First-principles data

formula  space group  functional  remark  total magnetic moment [μB/formula unit]
WNbCrN3  Imm2  MS2  another spin order may be lower  2.76